First-principles data

When SnSi5 [I-4m2] is calculated with DFT-LDA, the cell volume V is 260.2 Å³, the number of atoms in the cell is 12 and the volume per atom is 21.69 Å³.
We ran r2SCAN meta-GGA on Mg7Sn [Fm-3m] and found that its cell volume V (Z = 4) is 718.8 Å³.
When CuIr₅ [#123] is calculated with DFT (PBEsol), the cell volume V is 82.23 Å³, the number of formula units Z is 1 and the volume per atom is 13.70 Å³.
When Bi₃Tl [#229] is calculated with r2SCAN+rVV10, the cell volume V (8 atoms) is 262.6 Å³.
We ran DFT (PBEsol) on ytterbium orthoarsenate [#141] and found that its cell volume V (24 atoms) is 300.7 Å³.
We ran SevenNet-l3i5 (machine-learned potential) on Sn₇Ir₃ [#229] and found that its cell volume V is 862.9 Å³ and its number of atoms in the cell is 40.
We ran r2SCAN meta-GGA on Zn₃Hg₃Se₄Te₂ [#8] and found that its cell volume V (24 atoms) is 671.0 Å³ and its volume per atom is 27.96 Å³.
We ran DFT (PBEsol) on ZnLaAsN [#160] and found that its cell volume V (hexagonal axes, Z = 3) is 241.0 Å³.
We ran r2SCAN+U on Cu₃BaKO₆ [#71] and found that its cell volume V (44 atoms) is 719.0 Å³.
We ran DFT (PBEsol) on Be₄Cd₂Se₃Te₃ [#156] and found that its cell volume V is 277.0 Å³ and its number of atoms in the cell is 12.
When Ni₆CoMn [#12] is calculated with DFT (PBE), the cell volume V (Z = 2) is 178.6 Å³.
We ran r2SCAN meta-GGA on Al₃Sc₅ [#193] and found that its cell volume V is 351.5 Å³ and its number of atoms in the cell is 16.
We ran r2SCAN meta-GGA on GaSn₂CuO₄ [#12] and found that its cell volume V is 224.6 Å³ and its number of atoms in the cell is 16.
We ran r2SCAN+rVV10+SOC on Pt₃Se₄TeS [#8] and found that its cell volume V (Z = 2) is 388.7 Å³.
When Sb₆SSe₄Te₄ [#8] is calculated with rVV10, the cell volume V (30 atoms) is 916.8 Å³.
We ran DFT (PBEsol) on CuScMgTe₃ [#11] and found that its cell volume V is 294.1 Å³, its number of formula units Z is 2 and its volume per atom is 24.51 Å³.
When PuIr3B2 [P6/mmm] is calculated with r2SCAN meta-GGA, the cell volume V is 80.81 Å³ and the number of formula units Z is 1.
We ran HISS+SOC on Pd6AuCu [P4/mmm] and found that its cell volume V (Z = 1) is 119.0 Å³.
We ran BEEF-vdW on Nb₈WTa [#2] and found that its cell volume V (Z = 1) is 179.7 Å³ and its volume per atom is 17.97 Å³.
When PdSr₂O₃ [#71] is calculated with DFT (PBEsol), the cell volume V is 177.7 Å³, the number of atoms in the cell is 12 and the volume per atom is 14.81 Å³.
When Ru₄YSi₆ [#121] is calculated with r2SCAN meta-GGA, the cell volume V is 353.6 Å³ and the number of formula units Z is 2.
When Ta2Nb2Ir5 [Immm] is calculated with HSE12, the cell volume V is 281.3 Å³, the number of atoms in the cell is 18 and the volume per atom is 15.63 Å³.
We ran r2SCAN+SOC on BiAg₃Te₄ [#121] and found that its cell volume V is 545.8 Å³, its number of formula units Z is 2 and its volume per atom is 34.11 Å³.
When GaCr₃Nb₂ [#166] is calculated with r2SCAN meta-GGA, the cell volume V (hexagonal axes) is 252.2 Å³, the number of atoms in the cell is 18 and the volume per atom is 14.01 Å³.